DFT results

HfO8TiV2 (P1) / PBEsol / conventional cell volume 123.9 Å³ / number of formula units Z 1
AlAs2Ga (Pna2_1) / r2SCAN / conventional cell volume (16 atoms) 365.1 Å³
AsB4N3 (P-6m2) / PBE+D3(BJ) / conventional cell volume (8 atoms) 90.59 Å³
AlInS2 (I-42d) / r2SCAN / conventional cell volume 397.1 Å³ / number of formula units Z 4